Computed values

| Compound | Symmetry | Method | Result |
|---|---|---|---|
| Mg2 S1 Te1 | No. 26 | r2SCAN-L | conventional cell volume 218.0 Å³; number of formula units Z 2; volume per atom 27.24 Å³ |
| As5 B2 Ga4 Sb1 | No. 156 | DFT-r2SCAN | conventional cell volume (Z = 1) 247.9 Å³; volume per atom 20.66 Å³ |
| Nb1 O6 Ta3 | No. 2 | DFT-HSE06 | conventional cell volume 271.6 Å³; number of formula units Z 2; volume per atom 13.58 Å³ |
| Al1 Bi2 N5 Sc2 | No. 160 | PET-OMat-S (machine-learned potential) | conventional cell volume (hexagonal axes, Z = 3) 389.4 Å³ |
| Zr4S4Se3Te | P3m1 | DFT (LDA) | conventional cell volume (12 atoms) 270.7 Å³ |
| EuMnFeCmO6 | F-43m | r2SCAN+U | conventional cell volume (40 atoms) 452.0 Å³ |
| Cs4 Mg2 Si1 Sn1 | No. 38 | DFT-PBEsol | conventional cell volume 684.9 Å³; number of atoms in the cell 16; volume per atom 42.80 Å³ |
| double perovskite Sr₂ScTaO₆ | No. 14 | DFT-HSE06 | conventional cell volume (Z = 2) 261.0 Å³ |